- C5H18B9N (P-1, no. 2): r²SCAN+rVV10 shifted to the HSE06 gap refractive index at 589 nm in a direction 47° from the a axis 1.72, n (λ = 589 nm, E at 32° to c) 1.88, principal refractive index at 589 nm (28° from b) 1.99
- CsTl2F7 (Cmmm, no. 65): r²SCAN mean Bader atomic volume of cesium 35.0 Å^3, mean Bader atomic volume of thallium 14.3 Å^3, mean Bader atomic volume of fluorine 15.3 Å^3
- RhSF (P3m1, no. 156), N substitutional on S (NS): r²SCAN+rVV10 with HSE06 band edges FWHM at 300 K of the luminescence from hole capture by a centre of charge -1 0.42 eV
- MnAsSe4, two-dimensional crystal: r²SCAN+rVV10 vacuum work function 5.57 eV
- amorphous 75ZnO·8.7In2O3·16.3MgO: r²SCAN with HSE06's shift (remark: a learned potential made the glass) refractive index at 633 nm 2.053
- neptunium(IV) selenite (P21/c, no. 14): r²SCAN+U energy above the convex hull 0.0 meV/atom, volumetric mass density 6.12 g/cm³
- Y6RhPd2 (Immm): r²SCAN mean Bader atomic volume of yttrium 21.0 Å^3, mean Bader atomic volume of rhodium 40.0 Å^3, mean Bader atomic volume of palladium 30.0 Å^3
- Bi14Fe12MoO42 (C2, no. 5): HSE06 computed smallest direct gap 2.68 eV
- GaN/Al0.8125Ga0.1875N on GaN(0001): HSE06 + SOC (remark: this method failed a lab check: barrier for holes) valence-band edge of GaN above that of Al0.8125Ga0.1875N 0.426 eV
- Ba2Pd6BiTe (C2/m): r²SCAN+rVV10 E_form -0.60 eV per atom
- CdGe2O5 (P-1, no. 2): r²SCAN bulk modulus 139 GPa
- rhombohedral CdCN2(01-12) with a rhombohedral NaLuS2(10-14) overlayer: r²SCAN+rVV10 work of separation W_sep 0.700 J/m^2, shortest interatomic distance across the interface 2.36 angstrom, interface dipole potential 0.349 eV
- ZnMnCr4S8 (F-43m, no. 216): r²SCAN shear modulus μ 42 GPa, E-modulus 109 GPa
- PbZr0.75Ti0.25O3/KTa0.25Sb0.75O3 on PbZr0.75Ti0.25O3(001): a dielectric-dependent hybrid + SOC (remark: this method failed a lab check: barrier for electrons) conduction-band edge of KTa0.25Sb0.75O3 above that of PbZr0.75Ti0.25O3 -2.222 eV
- WMoO6 (P21/c, no. 14): r²SCAN shear modulus μ 75.7 GPa, E-modulus 148 GPa, negative ratio of transverse to axial strain -0.02, volumetric mass density 6.06 g/cm³, incompressibility K 44.6 GPa, universal elastic anisotropy (AU) 0.74
- CaAg3 (R-3m, no. 166): r²SCAN Ca 3d partial density of states at the Fermi level per eV per Ca atom 0.40, Ag 4d partial density of states at the Fermi level per eV per Ag atom 0.036
- TiGe2O6 (C2/c), Ge on Ti's site: r²SCAN with HSE06 band edges (remark: further charges may be stable) FWHM at 300 K of the luminescence from electron capture by a centre of charge +1 0.73 eV
- CsGe8Nb32Te32 (P4/m, no. 83): r²SCAN+rVV10 volumetric mass density 6.04 g/cm³, energy relative to the most stable decomposition products 10 meV/atom, cohesive energy 5.12 eV per atom, N(EF) 0.13 per eV per atom
- elpasolite cesium sodium lanthanum bromide (Fm-3m, no. 225): r²SCAN+rVV10 electron occupation of the 5p subshell per cesium atom 6.0, normalized first moment of the occupied Cs 5p projected density of states about the VBM -6.65 eV, electron occupation of the 5d subshell per lanthanum atom 1.7, electron occupation of the 4f subshell per lanthanum atom 0.2, normalized first moment of the occupied La 4f projected density of states about the VBM -0.60 eV, electron occupation of the 4p subshell per bromine atom 5.6
- cubic perovskite BaMoO3, -0.5% [001] uniaxial strain: LDA (VWN) computed Eg 0.00 eV
- Hf2MnFe3 (R-3m, no. 166): r²SCAN elastic tensor component C11 291 GPa, elastic tensor component C12 97.2 GPa, elastic tensor component C13 72.5 GPa, elastic tensor component C33 278 GPa, elastic tensor component C44 79.9 GPa, elastic tensor component C14 8.8 GPa
- BaSrAuSb (F-43m, no. 216): r²SCAN+rVV10 splitting of the top two valence bands 0.84 eV
- AgH2As3O9 (P-1, no. 2): r²SCAN computed Eg 1.44 eV
- tungsten ditelluride (R3m, no. 160): r²SCAN+rVV10 and r²SCAN frequency of the most intense Raman mode 184 cm-1, area percentage of the strongest Raman peak 92, scattering efficiency of the strongest Raman line 5500 ×10⁻⁹ per cm per sr, total Raman scattering efficiency 6000 ×10⁻⁹ per cm per sr, average electronic dielectric constant 14.30